First-principles data

stannite-type copper cadmium tin selenide was studied in r2SCAN50, where its cell volume equals 390.1 Å³ and its number of formula units Z equals 2. GaAl$_4$P$_2$N$_3$ [C2] was studied in DFT (r2SCAN), where its unit cell volume (20 atoms) equals 276.9 Å³ and its volume per atom equals 13.85 Å³. Ga$_2$Al$_2$As$_3$Sb [Cmm2] was studied in PET-OMAD-S (machine-learned potential), where its volume of the conventional unit cell (16 atoms) equals 388.4 Å³. TiRuIrAl [Pmma] was studied in DFT (r2SCAN), where its unit cell volume (Z = 2) equals 111.4 Å³. Within DFT (r2SCAN), Sc$_3$NiN [Cmcm] is found to have a unit cell volume of 316.0 Å³, a number of formula units Z of 4 and a volume per atom of 15.80 Å³. Within DFT (r2SCAN), VMn2As4 [C2/m] is found to have a volume of the unit cell (Z = 2) of 249.5 Å³. CdZnGeS$_4$ [I$\bar{4}$] was studied in DFT (r2SCAN), where its unit cell volume equals 313.2 Å³ and its number of atoms in the cell equals 14. B2 ScRu was studied in DFT (LDA), where its unit-cell volume (2 atoms) equals 30.96 Å³ and its volume per atom equals 15.48 Å³.